compound & symmetry & functional & flatness of the equilibrium crystal shape & average surface energy γ_avg of the Wulff particle [J/m^2] & sphericity Ψ of the equilibrium particle shape \\
\hline
Zn5Se4S & R3m & r²SCAN+rVV10 & 1 & 0.57 & 0.905 \\